Compound, Space group, Theory, Remark, Result
intermetallic Ba₃Ag₄Ga₄, No. 71, r²SCAN, -, ε2^inter(0.5 eV) 86; ε2^inter(0.75 eV) 51; ε2^inter(1 eV) 37; ε2^inter(1.25 eV) 28; ε2^inter(1.5 eV) 20; ε2^inter(2 eV) 9.4
hafnium tantalum vanadium germanide (HfTaV₂Ge₂), No. 99, r²SCAN, -, real dielectric function ε1(633 nm) 3.0; imaginary dielectric function ε2(633 nm) 23
"amorphous ZrO₂ with a crystalline Ti₃Al metal gate, with 2 O/nm² at the interface", -, r²SCAN with HSE06 band edges, a learned potential made the glass; doubtful, φBp 4.162 eV
beta-MgAgSb, P4/nmm, r²SCAN + SOC, "The undoped crystal's own electrons and holes change the coefficient by 10 μV/K or more up to 10²¹ per cm³ at 300 K, up to 10²¹ at 600 K and up to 10²¹ at 900 K, and the second set's often at heavier doping and lower temperature too. Those values hang on the overlap, and on giving electrons and holes the same relaxation time. r2SCAN can close a real gap. HSE06 gives these bands no gap", intrinsic σ/τ at room temperature 85 ×10¹⁸ per Ω m s; intrinsic σ/τ at 600 K 86 ×10¹⁸ per Ω m s; intrinsic σ/τ at 900 K 89 ×10¹⁸ per Ω m s